r2SCAN run on DyMo6Se8 (space group R-3) finished: N(EF) = 0.51 per eV per atom
r2SCAN run on MgGa (space group I41/a) finished: net magnetic moment μ = 0.0 μB/atom
r2SCAN+rVV10 run on NaH₆TeO₆F (space group No. 146), 300 K finished: upper cut-off frequency enclosing 50% of the integrated spectral thermal conductivity κ(ω) for 100 nm grains = 57 cm^-1, upper cut-off frequency enclosing 90% of the integrated spectral thermal conductivity κ(ω) for 100 nm grains = 135 cm^-1
r2SCAN run on Pd9AuIn2 (space group P4/mmm) finished: N(EF) = 0.75 per eV per atom
r2SCAN run on Co₈MgY₃ (space group No. 160) finished: free-carrier plasma frequency = 2.83 eV, root-mean-square Fermi velocity = 2.25 ×10⁵ m/s, product of resistivity and mean free path = 17.0 ×10⁻¹⁶ Ω m², ħω_p,min = 2.27 eV, largest principal plasma frequency = 3.07 eV, electrical resistivity times electron mean free path (ρ·λ) for transport along the best axis = 14.6 ×10⁻¹⁶ Ω m²
r2SCAN run on Ge7Si9 (space group P1) finished: calculated band gap = 0.7 eV
r2SCAN run on VAsO₄ (space group No. 14) finished: average Bader charge of V = 1.99 e, average Bader charge of As = 2.86 e, average Bader charge of O = -1.21 e
r2SCAN+rVV10 shifted to the HSE06 gap run on Cs3YAc2S6 (space group C2/m) finished: energy at which direct absorption first reaches 1 per micrometre = 3.58 eV, calculated onset energy in excess of the band gap Eg = 0.16 eV, energy at which direct absorption first reaches 10 per micrometre = 3.85 eV, linear absorption coefficient (direct transitions, 589 nm) = 0.00 per μm, photovoltaic efficiency limit of a 0.5 μm film from direct optical transitions = 0.9 %
PET-OMat-S (machine-learned potential) run on Hg₅SSe₃Te (space group No. 44) finished: frequency of the lowest Γ-point optical mode (negative values denote imaginary frequencies) = 16.26 cm^-1
HSE06 run on ilmenite-type ZnGeO3 (space group R-3) finished: calculated direct band gap = 4.56 eV, calculated SOC-corrected band gap = 4.37 eV
PBEsol run on Al₂ScYN₄ (space group No. 160) finished: elastic stiffness c33 = 479.2 GPa, elastic stiffness c44 = 137.3 GPa, ν (Hill average) = 0.237, polycrystalline P-wave velocity = 9.020 km s⁻¹, transverse acoustic velocity vT in polycrystalline form = 5.293 km s⁻¹, θD from the mean sound velocity = 797.5 K
r2SCAN run on Ho2O2S (space group P-3m1) finished: hole effective mass mh* in the (001) plane = 0.76 m0, hole effective mass along the c axis = 5.5 m0
PBEsol run on MnMo₆Ti (space group No. 166) (remark: the magnetic order is undecided) finished: max. atomic moment = 0.39 μ_B, μ_0M_s = 0.03 T, absolute spin polarisation at the Fermi level = 6 %, min(E_non-FM) − EFM = 2 meV per magnetic atom
r2SCAN+rVV10 run on Ba2Pd3As2 (space group P21/c) finished: V/N = 25 Å³/atom
r2SCAN run on half-Heusler NiTbSb (space group No. 216) finished: high-frequency dielectric constant ε∞ = 16.9, ionic dielectric constant = 2.97, optical index n = 4.12, birefringence δ = 0.000, reflectivity below the band gap = 0.371, electronic part of the polarisability (αel) = 12.8 Å³ per formula unit
r2SCAN run on Ga₇CoLa₂ (space group No. 115) finished: La 5d electron count per atom (filled states) = 2.2, EF-referenced center of mass of the occupied La 5d partial DOS = -2.68 eV, La 4f electron count per atom (filled states) = 0.2, EF-referenced center of mass of the occupied La 4f partial DOS = -1.65 eV, Co 3d electron count per atom (filled states) = 7.7, EF-referenced center of mass of the occupied Co 3d partial DOS = -2.59 eV